Calculated properties

* UCo5 (F-43m, #216): r²SCAN unit cell volume (Z = 4) 313.9 Å³, volume per atom 13.08 Å³